{"formula": "pyrite-type PtSb₂", "sg": "Pa3̄, #205", "case": "biaxially strained by -1.5% in the (001) plane", "xc": "rev-vdW-DF2", "density of states within about 0.4 eV of the Fermi level [states/eV per atom]": 0.194, "energy relative to the unstrained cell [meV/atom]": 8.265, "mean in-plane stress, positive in tension [GPa]": -3.920}
{"formula": "calcium nickel antimonide (CaNi₄Sb₂)", "sg": "P4₂/mnm, #136", "xc": "r2SCAN", "density of states within about 0.4 eV of the Fermi level [states/eV per atom]": 0.846}